Calculated properties

HSE06 hybrid DFT gives Mo2O3 (space group R-3c) a cell volume V (hexagonal axes) of 321.9 Å³ and a number of formula units Z of 6.

r2SCAN meta-GGA predicts that Ag2 Cd1 O2 (space group P41212, tetragonal) has a cell volume V of 324.4 Å³ and a number of atoms in the cell of 20.

r2SCAN meta-GGA gives Al3 Ga3 Zn1 (space group R3, rhombohedral) a cell volume V (hexagonal axes) of 342.9 Å³, a number of formula units Z of 3 and a volume per atom of 16.33 Å³.

MACE-MPA-0 (machine-learned potential) gives Mg2 O3 Zn1 (space group P-3m1, trigonal) a cell volume V of 58.97 Å³ and a number of formula units Z of 1.

HISS predicts that Hg1 Se1 Te2 Zn2 (space group P2, monoclinic) has a cell volume V of 153.8 Å³ and a number of atoms in the cell of 6.

EAM (force field) gives Mo1 Ta1 W1 (space group Fmm2, orthorhombic) a cell volume V (12 atoms) of 196.8 Å³.

r²SCAN+U+rVV10 gives Br7 Fe2 K2 (space group P-1, triclinic) a cell volume V (Z = 2) of 728.2 Å³ and a volume per atom of 33.10 Å³.

PET-OMat-S (machine-learned potential) predicts that ordered In0.5Ga0.5N (space group Pmc21, orthorhombic) has a cell volume V (8 atoms) of 110.3 Å³.

PET-MAD-S 1.6 (machine-learned potential) predicts that In3BN2As2 (space group Pmm2) has a cell volume V of 141.8 Å³ and a number of atoms in the cell of 8.

r2SCAN meta-GGA gives Fe1 Rh2 Sc3 (space group P4/mmm, tetragonal) (remark: doubtful) a cell volume V of 100.4 Å³ and a number of formula units Z of 1.

HSEsol predicts that HgF (space group I4/mmm) has a cell volume V (8 atoms) of 146.0 Å³ and a volume per atom of 18.25 Å³.

AM05 gives Pt2 Sr1 Y1 Zn1 (space group F222, orthorhombic) a cell volume V of 445.0 Å³ and a number of formula units Z of 4.

PET-OMAD-S (machine-learned potential) predicts that Pb2HgH6 (space group I4/mmm) has a cell volume V of 218.8 Å³ and a number of atoms in the cell of 18.

HSE06 hybrid DFT predicts that Ba3SrTa2O9 (space group P-3m1) has a cell volume V of 233.2 Å³ and a number of atoms in the cell of 15.

DFT (PBE) gives minrecordite CaZnC2O6 a cell volume V (hexagonal axes, 30 atoms) of 333.6 Å³ and a volume per atom of 11.12 Å³.

DFT (PBEsol) gives AgBiTe2 (silver bismuth telluride) (space group P3m1, trigonal) a cell volume V of 489.4 Å³ and a number of formula units Z of 4.